compound; space group; system; method; rise of the phonon-limited resistivity with temperature at 300 K in r2SCAN, with any correction for spin-orbit coupling [% per K]
ScGeTe; P4/nmm; spin-orbit: if heavy; Ziman's formula (on r²SCAN's electron-phonon coupling, with PBEsol's spin-orbit correction); 0.354
AuCu3-type LuPd3; -; -; Ziman's formula (on r²SCAN's electron-phonon coupling, with PBEsol's spin-orbit correction); 0.349
HfPdAu2; Pmmn; -; Ziman's formula (on r²SCAN's electron-phonon coupling, with PBEsol's spin-orbit correction); 0.345